DFT results

1. Zr$_3$MgN (space group Cmcm): DFT (r2SCAN) CIELAB lightness 77, a* coordinate in CIELAB color space 3, yellowness (b*) 5, CIELAB chroma C* 6
2. InAu$_3$Cu (space group Pmmn): DFT (r2SCAN) CIELAB lightness 83, a* coordinate in CIELAB color space 9, yellowness (b*) 5, CIELAB chroma C* 10
3. Ni₂ZnIn (space group No. 225): DFT (r2SCAN) CIELAB lightness 73, a* coordinate in CIELAB color space 4, yellowness (b*) 24, CIELAB chroma C* 25
4. Hf2Zr2N3 (space group C2/m): DFT (r2SCAN) CIELAB lightness 82, a* coordinate in CIELAB color space -2, yellowness (b*) 6, CIELAB chroma C* 6
5. PdCu$_2$Te$_2$Se (space group C2/m): DFT (r2SCAN) CIELAB lightness 81, a* coordinate in CIELAB color space -5, yellowness (b*) 21, CIELAB chroma C* 22
6. Al$_2$In$_2$Sr (space group I4/mmm): DFT (r2SCAN) CIELAB lightness 82, a* coordinate in CIELAB color space 3, yellowness (b*) -6, CIELAB chroma C* 7
7. Sr2Au2Sn (space group C2/c): DFT (r2SCAN) CIELAB lightness 80, a* coordinate in CIELAB color space 0.00, yellowness (b*) 3, CIELAB chroma C* 3
8. AuPdSrBa (space group F-43m): DFT (r2SCAN) CIELAB lightness 75, a* coordinate in CIELAB color space 2, yellowness (b*) -5, CIELAB chroma C* 5
9. Au$_2$Mg$_5$Y (space group Immm): DFT (r2SCAN) CIELAB lightness 87, a* coordinate in CIELAB color space 0.00, yellowness (b*) 2, CIELAB chroma C* 2
10. Sn$_2$Pd$_2$Sr (space group I4/mmm): DFT (r2SCAN) CIELAB lightness 74, a* coordinate in CIELAB color space 5, yellowness (b*) 12, CIELAB chroma C* 13
11. Ta6CN2 (space group P-31m): DFT (r2SCAN) CIELAB lightness 77, a* coordinate in CIELAB color space -1, yellowness (b*) 2, CIELAB chroma C* 3
12. LaCa$_3$Te$_4$ (space group I4/mmm): r²SCAN+rVV10 CIELAB lightness 48, a* coordinate in CIELAB color space -2, yellowness (b*) -12, CIELAB chroma C* 12
13. CdBaGe (space group P6$_3$/mmc): DFT (r2SCAN) CIELAB lightness 73, a* coordinate in CIELAB color space 5, yellowness (b*) 8, CIELAB chroma C* 9
14. BiTi (space group P6$_3$/mmc): DFT (r2SCAN) CIELAB lightness 74, a* coordinate in CIELAB color space -1, yellowness (b*) 3, CIELAB chroma C* 3
15. Ag$_4$CaSb$_2$ (space group R-3m): DFT (r2SCAN) CIELAB lightness 78, a* coordinate in CIELAB color space -1, yellowness (b*) 6, CIELAB chroma C* 6
16. CaRhZn (space group Imma): DFT (r2SCAN) CIELAB lightness 80, a* coordinate in CIELAB color space 0.00, yellowness (b*) 7, CIELAB chroma C* 7